| formula | space group | theory | result |
|---|---|---|---|
| V3W3B4 | Amm2, orthorhombic | DFT-r2SCAN | E above hull 6 meV atom⁻¹; cohesive energy 6.91 eV per atom; N(EF) 0.46 per eV per atom; unenhanced Sommerfeld coefficient γ 10.9 mJ/(mol K²); density ρ 11.75 g/cc; ΔHf (incl. SOC) -0.630 eV per atom |
| Ti2Mo2C3 | C2/m, monoclinic | DFT-r2SCAN | E above hull 127 meV atom⁻¹; cohesive energy 6.74 eV per atom; N(EF) 0.45 per eV per atom; unenhanced Sommerfeld coefficient γ 7.49 mJ/(mol K²); density ρ 6.70 g/cc |
| ordered ScPt2Ga0.5Al0.5 | P4/mmm, tetragonal | DFT-r2SCAN | E above hull 92 meV atom⁻¹; cohesive energy 5.75 eV per atom; N(EF) 0.41 per eV per atom; unenhanced Sommerfeld coefficient γ 3.88 mJ/(mol K²); density ρ 12.51 g/cc; ΔHf (incl. SOC) -1.065 eV per atom |
| La6ScZn2 | C2/m, monoclinic | DFT-r2SCAN | E above hull 38 meV atom⁻¹; cohesive energy 3.53 eV per atom; N(EF) 1.09 per eV per atom; unenhanced Sommerfeld coefficient γ 23.22 mJ/(mol K²); density ρ 6.07 g/cc |
| TbNi4P2 | P42/mnm | DFT-r2SCAN | E above hull 12 meV atom⁻¹; N(EF) 0.73 per eV per atom; unenhanced Sommerfeld coefficient γ 11.97 mJ/(mol K²); density ρ 8.47 g/cc |
| SrCu2Al | P63/mmc | DFT-r2SCAN | E above hull 0.0 meV atom⁻¹; cohesive energy 3.55 eV per atom; N(EF) 0.42 per eV per atom; unenhanced Sommerfeld coefficient γ 3.96 mJ/(mol K²); density ρ 4.74 g/cc |
| Pd7As2Te | I4/mmm | DFT-r2SCAN | E above hull 55 meV atom⁻¹; cohesive energy 3.99 eV per atom; N(EF) 0.47 per eV per atom; unenhanced Sommerfeld coefficient γ 11.2 mJ/(mol K²); density ρ 10.1 g/cc; ΔHf (incl. SOC) -0.315 eV per atom |
| Ba5AuIn4 | P4/mmm | DFT-r2SCAN | E above hull 63 meV atom⁻¹; cohesive energy 2.88 eV per atom; N(EF) 0.68 per eV per atom; unenhanced Sommerfeld coefficient γ 16.1 mJ/(mol K²); density ρ 6.00 g/cc; ΔHf (incl. SOC) -0.559 eV per atom |